Simulation summary

Within r2SCAN, the ScSi/Si (110) interface, with Ge segregation is found to have an interfacial energy of 0.97 J/m2.
Within r2SCAN, Pd on diamond(001) is found to have an interfacial energy of 3.72 J/m2.
the RhTe/SiGe (110) interface was studied in r2SCAN, where its interfacial energy equals -0.31 J/m2.
the IrO2/InAs (100) interface was studied in r2SCAN, where its interfacial energy equals -1.24 J/m2.
Within r2SCAN, the Hf5Si3/Si (100) interface, with As segregation is found to have an interfacial energy of 0.85 J/m2.
Within r2SCAN, the Zr3Au/N-terminated diamond (100) interface is found to have an interfacial energy of 1.52 J/m2.
Within r2SCAN, the Ta2Se/O-terminated diamond (100) interface is found to have an interfacial energy of -4.03 J/m2.
Within r2SCAN, the Pd3P/GaN (10-10) interface is found to have an interfacial energy of 1.64 J/m2.
Within r2SCAN, the Ta2Si/Si (100) interface, with Er segregation is found to have an interfacial energy of 1.04 J/m2.
Within r2SCAN, the Zr5Si3/GaN (000-1) interface is found to have an interfacial energy of 0.17 J/m2.
Within r2SCAN, the Rh/β-Ga2O3 (100) interface is found to have an interfacial energy of 2.53 J/m2.
Within r2SCAN, V4As3 on Si(111) is found to have an interfacial energy of 0.95 J/m2.
Sc5Si3 on AlN(0001) was studied in r2SCAN, where its interfacial energy equals 1.61 J/m2.
the TiRu/Ge (111) interface was studied in r2SCAN, where its interfacial energy equals 1.13 J/m2.
the Os/Ga2AsSb (110) interface was studied in r2SCAN, where its interfacial energy equals 1.40 J/m2.
Within r2SCAN, the HfMo2/AlN (000-1) interface is found to have an interfacial energy of 1.73 J/m2.
Within r2SCAN, the TaNi2/Ga2AsSb (001) interface is found to have an interfacial energy of 0.76 J/m2.
C49-TiSi2 on InGaAs2(110) was studied in r2SCAN, where its interfacial energy equals 0.505 J/m2.
Within r2SCAN, the Ti3Sb/β-Ga2O3 (001) interface is found to have an interfacial energy of -2.92 J/m2.
the VNi2/AlN (0001) interface was studied in r2SCAN, where its interfacial energy equals 2.61 J/m2.
Within r2SCAN, the ScSi/Si (110) interface, with Ba segregation is found to have an interfacial energy of 0.86 J/m2.
the LaPd3/diamond (110) interface was studied in r2SCAN, where its interfacial energy equals 4.39 J/m2.
Within r2SCAN, the Nb4N5/4H-SiC (000-1) interface is found to have an interfacial energy of 0.78 J/m2.
the NiGa/InAlP2 (110) interface was studied in r2SCAN, where its interfacial energy equals 0.92 J/m2.